Simulation summary

the free ion's multiplets run on antiperovskite Sm3TlC finished: free f ion's effective moment at 300 K = 1.6 μB
the free ion's multiplets run on TmAg4Zn (Cmc2_1, orthorhombic) finished: free f ion's effective moment at 300 K = 7.6 μB
the free ion's multiplets run on EuAlSiN3 (P21) finished: free f ion's effective moment at 300 K = 7.9 μB